We ran DFT (r2SCAN) on ScMgPd [P-62m] and found that its width of the hyperbolic frequency range is 0.00 eV and its mean imaginary part of the interband dielectric function from 800 to 2500 nm is 43.
When SrFe₃Si₂ [P6₃/mmc] is calculated with DFT (r2SCAN), the width of the hyperbolic frequency range is 0.03 eV and the mean imaginary part of the interband dielectric function from 800 to 2500 nm is 21.